Compound; Symmetry; Case; Method; Result
RbV5S8; Cm, No. 8; calculated at 600 K; DFT-r2SCAN; "median group velocity vg of the heat carriers in the most thermally resistive direction 2.3 km/s; median relaxation time τ of the heat carriers in the most thermally resistive direction 9.0 ps"
TiSbS3; Pnma; -; r2SCAN+rVV10; heat of formation -0.98 eV atom⁻¹